ZrTaMo2 (Fm-3m) | LDA | unit cell volume: 265.9 Å³ | number of atoms in the cell: 16
ordered W0.8Mo0.2N (Amm2) | CHGNet 0.3.0 (machine-learned potential) | volume of the unit cell: 207.6 Å³ | number of atoms in the cell: 20
Sn2ZnTe3 (P-3m1) | vdW-DF-cx | cell volume: 175.0 Å³ | number of formula units Z: 1
Sr2Ga2O5 (Pbca) | HSE06 | volume of the conventional unit cell (72 atoms): 1038 Å³ | volume per atom: 14.42 Å³
SnGe4C (Cm) | PET-OMat-S (machine-learned potential) | unit cell volume (Z = 4): 517.4 Å³ | volume per atom: 21.56 Å³
Zn3Al2Te6 (R3) | r2SCAN+rVV10 | conventional cell volume (hexagonal axes, Z = 3): 982.7 Å³
Na2Cu2ZrS4 (C2/m) | r2SCAN+rVV10 | volume of the conventional unit cell: 327.4 Å³ | number of formula units Z: 2 | volume per atom: 18.19 Å³
SnSSe (C2/m) | r2SCAN+D3(BJ) | volume of the conventional unit cell: 295.8 Å³ | number of atoms in the cell: 12
MgZnCd4O6 (Cm) | SevenNet-0 (machine-learned potential) | unit cell volume (Z = 2): 367.7 Å³
Mg4SiGeO8 (F-43m) | MACE-MPA-0 (machine-learned potential) | cell volume: 568.1 Å³ | number of formula units Z: 4
Mg4SiSn (P4/mmm) | LDA | volume of the conventional unit cell: 137.3 Å³ | number of formula units Z: 1
Ca3Mg2Cu2As4 (P-3m1) | r2SCAN | volume of the conventional unit cell (Z = 1): 234.0 Å³
strontium hafnate (Cmcm) | PBEsol | conventional cell volume: 540.5 Å³ | number of formula units Z: 8
Hf2RhPd3 (P4mm) | PBEsol | cell volume (6 atoms): 98.30 Å³
NiCuTe (P4/nmm) | HSE06 | unit cell volume (6 atoms): 95.84 Å³
MgZn2O3 (C2/m) | PET-OMat-S (machine-learned potential) | cell volume: 240.7 Å³ | number of atoms in the cell: 24
LiAg (R-3m) | PET-OMat-S (machine-learned potential) | conventional cell volume (hexagonal axes): 96.59 Å³ | number of formula units Z: 3
Ca5MgSe6 (P-62m) | HSE06 | cell volume (12 atoms): 369.7 Å³
Al4CON2 (I-42m) | r2SCAN+rVV10 | cell volume: 171.7 Å³ | number of atoms in the cell: 16
Sc2AsTe (P63/mmc) | TM | unit-cell volume: 178.9 Å³ | number of atoms in the cell: 8
Mn14FeGa (Cmmm) | r2SCAN | cell volume (Z = 2): 456.3 Å³
Ba6TiSiO10 (I-42m) | PBEsol | conventional cell volume: 612.7 Å³ | number of formula units Z: 2
BeZnS2 (P-4m2) | PET-OMat-S (machine-learned potential) | unit-cell volume (Z = 1): 68.78 Å³
SrLaIr (P3m1) | SOGGA | volume of the conventional unit cell (3 atoms): 101.9 Å³